| compound | space group | functional | remark | result |
|---|---|---|---|---|
| V3AlC | Pnma | r2SCAN | elastically unstable | calculated density 5.24 g/cm3 |
| Ba₂SrLaSe₄ | P2/m | r²SCAN+rVV10 | - | interband imaginary permittivity ε″ at 0.5 eV 0.12; interband imaginary permittivity ε″ at 0.75 eV 1.5; interband imaginary permittivity ε″ at 1 eV 0.60; interband imaginary permittivity ε″ at 1.25 eV 0.62; interband imaginary permittivity ε″ at 1.5 eV 1.1; interband imaginary permittivity ε″ at 2 eV 0.35 |
| NiPtSn₂ | P3̄m1 | r2SCAN | - | calculated density 10.95 g/cm3; mean nearest-neighbor separation 2.628 angstrom; cell length a 4.048 angstrom; cell parameter along the c axis 5.247 angstrom; avg. NN distance at the Sn site (6 neighbors) 2.682 angstrom |
| K6TiF12 | R-3 | r2SCAN | - | N(EF) 0.65 per eV per atom |